We ran r2SCAN+rVV10 on AgVO3 (I41md, no. 109) and found that its total magnetic moment is 0.00 μB per formula unit.

When Y3C (R-3m, no. 166) is calculated with r2SCAN, the total magnetic moment is 0.97 μB per formula unit.

We ran r2SCAN+rVV10 on ZnBe2S3 (I-4, no. 82) and found that its total magnetic moment is 0.00 μB per formula unit.

We ran r2SCAN on orthorhombic perovskite SrZrO3 (Pnma, no. 62) and found that its total magnetic moment is 0.00 μB per formula unit.

When ZrSnO4 (Cmmm, no. 65) is calculated with PBE0, the total magnetic moment is 0.00 μB per formula unit.

When SrPdFeGe2 (F222, no. 22) is calculated with HSE06 (remark: doubtful: the cell isn't fully relaxed; another spin order may be lower), the total magnetic moment is 3.24 μB per formula unit.

We ran r2SCAN-L on MgCrRh2 (P4/mmm, no. 123) (remark: other calculations of this phase find no net moment) and found that its total magnetic moment is 2.37 μB per formula unit.

We ran r2SCAN on Ni2PtAl2Si (P-3m1, no. 164) and found that its total magnetic moment is 0.00 μB per formula unit.